DFT results

Crystal & Space group & Functional & cV(298 K) [J g⁻¹ K⁻¹] \\
\hline
Ag2La2O2TeSe & No. 99 & r²SCAN & 0.253 \\
V3O2F5 & Immm & r²SCAN+U & 0.696 \\
K2FeF4 & I4/mmm & r²SCAN+U & 0.757 \\
RuIrF6 & R-3 & r²SCAN & 0.393 \\
PtCoF6 & No. 148 & r²SCAN+U & 0.441 \\
InLiSi2O6 & No. 15 & r²SCAN & 0.601 \\
RbVO3 & Pbcm & r²SCAN & 0.520 \\
BiAuK2 & No. 63 & r²SCAN+rVV10 & 0.203 \\